formula, space group, system, functional, remark, result
C14H8Cl2O2, P2/c, -, r²SCAN+rVV10, -, conduction-band effective mass at 2° from the a axis 3.3 mₑ; electron effective mass along b 9.1 mₑ
MgLa4Al, P4/mmm, -, HSE06 hybrid DFT, doubtful: it includes the strain energy of another functional's geometry, ΔHf -0.17 eV atom⁻¹
K2UI5, Pnma, -, HSE06 hybrid DFT, -, calculated electronic band gap 2.87 eV
LaPtSb, P3m1, -, r²SCAN+rVV10, -, ε2 at 0.5 eV excluding the intraband (Drude) term 13; ε2 at 0.75 eV excluding the intraband (Drude) term 7.8; ε2 at 1 eV excluding the intraband (Drude) term 5.2; ε2 at 1.25 eV excluding the intraband (Drude) term 11; ε2 at 1.5 eV excluding the intraband (Drude) term 33; ε2 at 2 eV excluding the intraband (Drude) term 11
SrNi4In2, I4/mcm, -, r2SCAN meta-GGA, -, volume per atom 17.5 Å^3/atom
stannite Cu2ZnGeTe4, -, -, r²SCAN+rVV10, -, ⟨q_Bader⟩(Cu) 0.19 e; ⟨q_Bader⟩(Zn) 0.56 e; ⟨q_Bader⟩(Ge) 0.43 e; ⟨q_Bader⟩(Te) -0.34 e
Cd5S2Te3, I-4m2, -, DFT (PBEsol), -, Debye temperature (elastic) 176.2 K
CaFe2WSb(PO4)6, P1, -, r²SCAN+U, -, volume per atom 12.9 Å^3/atom
USn3, Pm-3m, -, HSE12s, not the ground state, electronic DOS in a window of about ±0.2 eV centered on the Fermi energy 0.481 states/eV per atom
Ir3Zn4, P63/m, -, r2SCAN meta-GGA, -, ⟨q_Bader⟩(Ir) -0.57 e; ⟨q_Bader⟩(Zn) 0.43 e
Cu7Ag, Cmmm, -, r2SCAN meta-GGA, -, "unscreened Drude plasma energy 8.52 eV; minimum principal-axis bare plasma energy ħω_p,min 8.36 eV; −ε′/ε″ (633 nm) 1.4; percentage of solar radiation absorbed by an opaque slab 19 %; fraction of daylight transmitted by a 10-nm-thick film 41 %; width of the hyperbolic frequency range 0.00 eV"
KAsClF3, P-1, -, r2SCAN meta-GGA, -, second-order elastic constant C11 28.8 GPa; second-order elastic constant C12 10.4 GPa; second-order elastic constant C13 15.2 GPa; second-order elastic constant C22 28.8 GPa; second-order elastic constant C23 13.2 GPa; second-order elastic constant C33 37.3 GPa
silicon monotelluride (SiTe), Cm, -, r²SCAN+rVV10, without LO-TO splitting, highest Γ-point phonon frequency 488 cm-1
Hf3RhGe3, C2/m, -, r2SCAN meta-GGA, -, density of states at the Fermi level with spin-orbit coupling 0.39 per eV per atom
PmCu2BS4, P3121, -, r2SCAN meta-GGA, -, volume per atom 17.3 Å^3/atom
Ca2CuNSe, P4/mmm, -, r2SCAN meta-GGA, without LO-TO splitting, highest Γ-point phonon frequency 666 cm-1
Sc3InN4, P63/mmc, -, r2SCAN meta-GGA, -, theoretical density 5.42 g/cc; E_hull (compound itself excluded from the hull) 134 meV atom⁻¹; cohesive energy Ec 5.73 eV atom⁻¹
Rb3PaU2Se6, C2/m, -, r²SCAN+rVV10, -, volume per atom 31.2 Å^3/atom
Sc2ZrPt, Cmcm, -, r2SCAN meta-GGA, -, product of resistivity and electron mean free path along the least favourable axis 31.1 ×10⁻¹⁶ Ω m²; current spin polarisation P -8 %
MgIn4Sn4, I4/mmm, -, r2SCAN meta-GGA, elastically unstable, second-order elastic constant C11 33.5 GPa; second-order elastic constant C12 54.0 GPa; second-order elastic constant C13 36.9 GPa; second-order elastic constant C33 47.2 GPa; second-order elastic constant C44 -3.0 GPa; second-order elastic constant C66 0.9 GPa
copper aluminate (CuAl2O4), Cm, -, r2SCAN meta-GGA, without LO-TO splitting, highest Γ-point phonon frequency 770 cm-1
SnPbSi2O8, Cmm2, -, r2SCAN meta-GGA, -, theoretical density 6.916 g/cc; mean NN distance 1.837 Å; a-axis length 6.332 Å; b-axis length 6.419 Å; lattice parameter c 6.026 Å; mean distance between the lead site and the 6 closest atoms 2.119 Å
Y3Pt12Sb, P4/mmm, -, r2SCAN meta-GGA, -, density of states at the Fermi level with spin-orbit coupling 0.54 per eV per atom
NiAu6Zn, P4/mmm, -, r2SCAN meta-GGA, -, volume per atom 16.2 Å^3/atom
AuPd2Sn, I-4m2, -, DFT (PBEsol), -, wavenumber of the lowest-lying optical phonon at the Brillouin zone centre (negative if imaginary) 75.85 cm-1
La2RhPt3Si4, P-4m2, -, r2SCAN meta-GGA, -, ΔHf -1.18 eV atom⁻¹
Hf4PdCu, Cmmm, "Zn-for-Cu substitution (ZnCu), substitution level 1/6", MS-PBEl, doubtful: it includes the strain energy of another functional's geometry, substitutional energy -0.15 eV
yttrium(III) telluride (Y2Te3), R-3m, "Y vacancy defect (VY), growth conditions most conducive to defect formation", r²SCAN+rVV10 with HSE06 band edges, further charges may be stable, ΔHf (EF = E_VBM + Eg/2) 2.00 eV
InSe2, C2/m, -, r²SCAN+rVV10, -, electron effective mass m* 0.19 mₑ
Hg5Te4Se, R3m, -, r²SCAN+rVV10, -, Fermi-level density of states 0.013 per eV per atom
In2ZrCl6, P-3m1, -, r²SCAN+rVV10, -, calculated electronic band gap 2.79 eV
Fm-3m TiN(100) on R-3m SrCN2(01-12), -, -, r²SCAN+rVV10, -, minimum distance across the interface d_min 2.22 Å; dipole potential step across the interface 0.952 eV